First-principles data

Task: estimate the r²SCAN result for Tl3GaF6 in Fm-3m.
Answer: unit cell volume 725.2 Å³ and number of atoms in the cell 40

Q: What does PBEsol give for AuBe in P213?
A: The cell volume V (8 atoms) is 102.4 Å³.

Q: What does r2SCAN+U give for SrFeO3 in C2/m?
A: The unit cell volume (40 atoms) is 484.8 Å³ and the volume per atom is 12.12 Å³.

Task: estimate the SevenNet-l3i5 (machine-learned potential) result for AgInSO in P2/m.
Answer: cell volume (8 atoms) 146.8 Å³